Calculated properties

According to HSE06, BaNi$_{4}$O$_{8}$ (space group R$\bar{3}$m) has a net moment of 0.00 μB/formula unit.
According to HSE06+D3, C$_{6}$N$_{6}$O$_{3}$ (space group P2$_{1}$) has a total spin moment per formula unit of 0.00 μB.
According to r2SCAN+rVV10, KAsF6 (space group R3m) has a magnetic moment of 0.00 μB per formula unit.
At the r2SCAN+rVV10 level, GaO$_{6}$Sr$_{2}$Ta (space group I4/m) shows a magnetic moment of 0.00 μB/formula unit.